First-principles data

r2SCAN+rVV10 run on 2H-WSe2 in P63/mmc finished: bulk elastic modulus = 52 GPa [observed: bulk modulus = 72 GPa]
r2SCAN meta-GGA run on Ag3FS in C2/m, no. 12 finished: bulk elastic modulus = 44 GPa
r2SCAN meta-GGA run on Hf3Pd5 in P4/mmm finished: bulk elastic modulus = 171 GPa
r2SCAN meta-GGA run on Ba5N6Zr2 in P-1, no. 2 finished: bulk elastic modulus = 60 GPa